Simulation summary

r2SCAN gives InTiSe2 (No. 166) a colour CIELAB (L*) of 77, a colour CIELAB (a*) of -4, a colour CIELAB (b*) of 22 and a colour CIELAB (C*) of 23.
r²SCAN+rVV10 gives TaIrTe4 (Cm) an energy of formation of -0.4 eV per atom.